First-principles data

K3TlY2O6 (C2/m) by r²SCAN -> unit cell volume (24 atoms) 382.6 Å³
KHgCd intermetallic (Imm2) by r²SCAN -> unit-cell volume 373.3 Å³, number of atoms in the cell 12, volume per atom 31.11 Å³
La₃RuIn intermetallic (Pm3̄m) by r²SCAN -> cell volume V 162.5 Å³, number of formula units Z 1
gallium selenide (Ga₂Se₃) (C2/m) by DFT-LDA -> unit cell volume (Z = 4) 472.9 Å³
LaYCo₆ intermetallic (R3m) by r²SCAN -> cell volume (hexagonal axes, 72 atoms) 1099 Å³
gallium aluminum phosphide (GaAlP₂) (P4̄m2) by r²SCAN -> unit-cell volume 81.49 Å³, number of formula units Z 1
scandium indium tungsten oxide (ScInWO₆) (P3̄1c) by GGA-PBEsol -> unit cell volume (18 atoms) 213.6 Å³
Sb₂Se₂Te (R3̄m) by r2SCAN+D3(BJ) -> cell volume (hexagonal axes) 431.9 Å³, number of formula units Z 3
3R-MoSeS (R3m) by r2SCAN+D4 -> unit cell volume (hexagonal axes) 174.0 Å³, number of formula units Z 3
CdGaAsS (R3m) by r²SCAN -> cell volume V (hexagonal axes, 12 atoms) 287.0 Å³, volume per atom 23.92 Å³
La (I4/mmm) by r2SCAN+SOC -> unit cell volume 74.19 Å³, number of atoms in the cell 2, volume per atom 37.10 Å³
NbTiSi (Fmmm) by r²SCAN -> cell volume V (24 atoms) 381.2 Å³, volume per atom 15.88 Å³
Cu3Ag3Sn2Bi2 (Pm) by DFT-LDA -> conventional cell volume 191.6 Å³, number of formula units Z 1, volume per atom 19.16 Å³
ZrIr₂SSe₅ (Cm) by r2SCAN+rVV10 -> conventional cell volume 385.5 Å³, number of atoms in the cell 18
hcp Pb (P63/mmc) by DFT-LDA -> conventional cell volume (2 atoms) 57.33 Å³, volume per atom 28.67 Å³
cubic SrMoO₃ by r²SCAN -> unit-cell volume 63.35 Å³, number of formula units Z 1
NaMoO₃(IO₃) (P2₁) by r²SCAN -> cell volume 268.7 Å³, number of formula units Z 2
ZnLi intermetallic (Pm3̄m) by GGA-PBEsol -> unit cell volume (Z = 1) 27.84 Å³, volume per atom 13.92 Å³
Zr3Nb3Ir2 (Pmm2) by GGA-PBEsol -> cell volume V 142.5 Å³, number of atoms in the cell 8, volume per atom 17.82 Å³
BaMgIn3 (I-4m2) by r²SCAN -> unit-cell volume 295.1 Å³, number of formula units Z 2
Ir2MgGa (Fm-3m) by HSE -> volume of the conventional unit cell (Z = 4) 223.8 Å³
Ba₂MnB₂O₆ (R3̄m) by PBE+U -> conventional cell volume (hexagonal axes) 440.2 Å³, number of formula units Z 3
Ag₄MnRu₃(SO₄)₈ (C2/m) by r²SCAN -> unit cell volume 1226 Å³, number of formula units Z 2
tin germanide (SnGe) (P2₁/m) by r²SCAN -> unit-cell volume 229.9 Å³, number of formula units Z 4, volume per atom 28.74 Å³